Simulation summary

Formula & Space group & Theory & Result \\
\hline
hexagonal Fe$_3$GeZr$_2$ & P6$_3$/mmc & r2SCAN & magnetic moment on the zirconium atom -0.65 Bohr magnetons; magnetic moment on the iron atom 2.34 Bohr magnetons \\
NiIrO4 & I41md & r2SCAN & magnetic moment on the nickel atom 1.07 Bohr magnetons; magnetic moment on the iridium atom -0.07 Bohr magnetons \\
KTl2ReBr8 & P2/m & r2SCAN+rVV10 & magnetic moment on the thallium atom -0.05 Bohr magnetons; magnetic moment on the rhenium atom 1.60 Bohr magnetons \\
monoclinic K$_2$Np$_2$PuSe$_6$ & C2/m & r2SCAN+rVV10 & magnetic moment on the neptunium atom 3.53 Bohr magnetons; magnetic moment on the plutonium atom 4.63 Bohr magnetons \\
MnNi12Sn3 & P4/mmm & r2SCAN & magnetic moment on the manganese atom 3.60 Bohr magnetons \\
tetragonal Cu$_4$Mn & I4/m & r2SCAN & magnetic moment on the manganese atom 3.83 Bohr magnetons; magnetic moment on the copper atom 0.05 Bohr magnetons \\
tetragonal Mo$_3$TiV$_4$ & P4/mmm & r2SCAN & magnetic moment on the titanium atom 0.52 Bohr magnetons; magnetic moment on the vanadium atom 0.48 Bohr magnetons \\
Ni2PtCu & I-4m2 & r2SCAN & magnetic moment on the platinum atom 0.28 Bohr magnetons \\
orthorhombic CoPd$_5$ & Cmmm & r2SCAN & magnetic moment on the cobalt atom 2.36 Bohr magnetons \\
GdPtSbO6 & P312 & r2SCAN & magnetic moment on the gadolinium atom 6.87 Bohr magnetons \\
tetragonal CoFe$_6$Ge & P4/mmm & r2SCAN & magnetic moment on the cobalt atom 2.04 Bohr magnetons; magnetic moment on the germanium atom -0.07 Bohr magnetons \\
cubic AgTe$_8$V$_4$ & F$\bar{4}$3m & r2SCAN+rVV10 & magnetic moment on the vanadium atom 1.81 Bohr magnetons \\
Rb$_2$KCdF$_6$ & P2$_1$/c, no. 14 & r2SCAN & magnetic moment on the cadmium atom 0.20 Bohr magnetons \\
hexagonal Al$_2$GeLa$_6$ & P$\bar{6}$2m & r2SCAN & magnetic moment on the aluminum atom -0.11 Bohr magnetons; magnetic moment on the germanium atom -0.04 Bohr magnetons \\
hexagonal C$_2$TiV & P6$_3$/mmc & r2SCAN & magnetic moment on the vanadium atom 0.45 Bohr magnetons \\
Ag6NiF8 & R-3 & r2SCAN+U & magnetic moment on the nickel atom 1.73 Bohr magnetons \\